{"compound": "ScTi2Rh3", "space_group": "P4/mmm", "method": "DFT (r2SCAN)", "Vzz(Sc) [×10²¹ V/m²]": -2.46, "EFG asymmetry (Sc)": 0.00, "magnitude of CQ(Sc) [MHz]": 13.1, "position of the highest-frequency peak in the scandium NQR spectrum [MHz]": 2.81, "Vzz(Ti) [×10²¹ V/m²]": 0.13, "EFG asymmetry (Ti)": 0.00}
{"compound": "Mg2AsI", "space_group": "R-3m", "method": "r2SCAN+rVV10", "mean atomic volume [Å³ per atom]": 24.7}
{"compound": "Sc4AsS3", "space_group": "I4/mmm", "method": "SOGGA", "electronic density of states near the Fermi level (within about 0.2 eV) [states/eV per atom]": 0.479}
{"compound": "TaS2", "space_group": "Pa-3", "method": "optB86b-vdW", "remark": "doubtful: it includes the strain energy of another functional's geometry", "ΔE relative to P42/mnm [meV per atom]": 245.9}
{"compound": "MgZn7O8", "space_group": "P3m1", "system": "+3% biaxial strain in the (0001) plane, other dimensions held", "method": "DFT (PBEsol)", "remark": "doubtful", "static k value": 10.9}
{"compound": "Pd4Au3Zn", "space_group": "P4/mmm", "system": "(110) surface", "method": "RPBE", "RPBE molecular adsorption energy of H2S [eV]": -0.41}
{"compound": "Fm-3m NaF(100) on I-42d CuInSe2(110)", "method": "r2SCAN+rVV10 with HSE06 band edges", "hole barrier from NaF into CuInSe2 [eV]": -4.43, "electron barrier from CuInSe2 into NaF [eV]": 3.67}
{"compound": "AgCuHgSiTe4", "space_group": "I-4", "method": "DFT (r2SCAN)", "wavenumber of the lowest-lying optical phonon at the Brillouin zone centre (negative if imaginary) [cm^-1]": 27.44}